compound  symmetry  system  functional  result
CoNiAu2Sn8  #65  -  N12  density of states within about 0.4 eV of the Fermi level 0.491 states/eV per atom
SrCa2LaRu  #123  -  MGGAC  density of states within about 0.4 eV of the Fermi level 0.858 states/eV per atom
Zr3Pd2In  P4/mmm  neutral Pd-on-In antisite, 24-atom cell  hybrid DFT (HSE06)  density of states within about 0.4 eV of the Fermi level 0.818 states/eV per atom
Co2HfSi2  #139  Ga atom occupying a Si lattice site (GaSi), 1 out of 10  DFT (LDA)  density of states within about 0.4 eV of the Fermi level 0.584 states/eV per atom
Y2PtPd5  #55  -  DFT (r2SCAN)  density of states within about 0.4 eV of the Fermi level 0.549 states/eV per atom
MgPd2Ga  P4/mmm  Cd substituting for Ga, 1 in 8  DFT (r2SCAN)  density of states within about 0.4 eV of the Fermi level 0.369 states/eV per atom
ordered In0.25Ga0.75Sb0.5As0.5  #25  -  DFT (PBEsol)  density of states within about 0.4 eV of the Fermi level 0.054 states/eV per atom; shear modulus (Hill average) 31.46 GPa; Young's modulus (Hill average) 79.44 GPa; highest zone-centre vibration of the computed cell 239.9 cm⁻¹; energy of mixing from InGa3As4 and InGa3Sb4 in the Pmm2 structure 26.02 meV/atom; Poisson's ratio (Hill average) 0.263
TiNbSi4  #12  +3% isotropic strain within the (001) plane  hybrid DFT (HSE06)  density of states within about 0.4 eV of the Fermi level 0.341 states/eV per atom
WS3  P-421m  -  DFT (LDA)  density of states within about 0.4 eV of the Fermi level 0.625 states/eV per atom
GeSiC  P-3m1  -  GFN1-xTB (tight binding)  density of states within about 0.4 eV of the Fermi level 0.155 states/eV per atom
SrMg2Ir4Si4  #121  ε_[100] = -3%, uniaxial  sX-LDA  density of states within about 0.4 eV of the Fermi level 0.309 states/eV per atom
ordered Hf0.25Zr0.75Bi  #59  neutral Zr vacancy (VZr) (next to 6 Bi, 1 Hf and 3 Zr), simulation box of 32 atoms  rVV10  density of states within about 0.4 eV of the Fermi level 0.637 states/eV per atom